Computed values

Formula; Symmetry; Method; Result
Al4CO4; Cmc21; DFT (r2SCAN); "electron-phonon contribution to the band gap temperature coefficient at 300 K (fixed lattice) -0.70 meV/K; electron-phonon zero-point renormalization of the band gap (fixed lattice) -682 meV; electron-phonon renormalization of the band gap at 300 K (fixed lattice) -793 meV"
TiSnO4; I41md; DFT (r2SCAN); "electron-phonon contribution to the band gap temperature coefficient at 300 K (fixed lattice) -0.21 meV/K; electron-phonon zero-point renormalization of the band gap (fixed lattice) -401 meV; electron-phonon renormalization of the band gap at 300 K (fixed lattice) -419 meV"
ZnMoTeO6; P21212; DFT (r2SCAN); "electron-phonon contribution to the band gap temperature coefficient at 300 K (fixed lattice) -0.97 meV/K; electron-phonon zero-point renormalization of the band gap (fixed lattice) -550 meV; electron-phonon renormalization of the band gap at 300 K (fixed lattice) -729 meV"
strontium orthogermanate (Sr2GeO4); P21/c; DFT (r2SCAN); "electron-phonon contribution to the band gap temperature coefficient at 300 K (fixed lattice) -1.37 meV/K; electron-phonon zero-point renormalization of the band gap (fixed lattice) -776 meV; electron-phonon renormalization of the band gap at 300 K (fixed lattice) -1033 meV"
BaSi7P10; P1; DFT (r2SCAN); "thermal expansion contribution to the band gap temperature coefficient at 300 K 0.05 meV/K; zero-point lattice expansion (ZPLE) contribution to the band gap ZPR 14 meV; thermal expansion contribution to the band gap renormalization at 300 K (including zero-point expansion) 24 meV"